Calculations on ScYN2 in P3m1, #156 with PBEsol yield a molar heat capacity at constant pressure and 300 K of 78.72 J/(mol K), a S(298.15 K) of 74.40 J/(mol K) and a static refractive index n(0) averaged over directions of 2.690.
With PBEsol, quasi-harmonic to first order, at constant pressure, with the electrons' part, if any, we obtain for barium metaniobate (BaNb2O6) in Pbam, #55 a constant-pressure heat capacity at 300 K calculated with PBEsol of 177.3 J/(mol K).
Calculations on Au2RhSc3 in P-3m1, #164 with PBEsol yield an isotropically averaged linear thermal expansion coefficient (TEC) at 300 K of 10.73 ppm/°C, a Grüneisen γ(300 K) of 1.803, a molar heat capacity at constant pressure and 300 K of 148.68 J/(mol K) and a S(298.15 K) of 250.26 J/(mol K).
Calculations on Ti4C3N in Pm-3m with PET-OMAD-S (machine-learned potential) yield an isotropically averaged linear thermal expansion coefficient (TEC) at 300 K of 5.565 ppm/°C, a Grüneisen γ(300 K) of 1.476, a molar heat capacity at constant pressure and 300 K of 139.92 J/(mol K) and a S(298.15 K) of 104.00 J/(mol K).
In experiments on In2S3 (I41/amd), the heat capacity is 117.7 J/(mol K) (298 K). With PBEsol, harmonic, at constant volume, we obtain for In2S3 in R-3c a vibrational heat capacity at 298 K from PBEsol harmonic phonon calculations of 115.0 J/(mol K).
With r2SCAN, harmonic, we obtain for TcTiSi in P-62m, #189 a high-to-low edge ratio of the lowest-lying vibrational band gap at the r2SCAN level (1 if no gap opens) of 1.08, a vibrational zero-point energy at the r²SCAN level of 50.3 meV/atom and a phonon entropy at 298 K calculated with r2SCAN of 66.6 J/(mol K).
With PBEsol, quasi-harmonic to first order, at constant pressure, we obtain for Zr3SrN4 in R-3m, #166 a constant-pressure heat capacity at 300 K calculated with PBEsol of 164.8 J/(mol K).
With a learned potential, harmonic, at constant volume, on a structure that the potential relaxed and DFT didn't, we obtain for AlGaCdS4 in I-4, #82 a MLIP harmonic C_V(298 K) of 151.9 J/(mol K).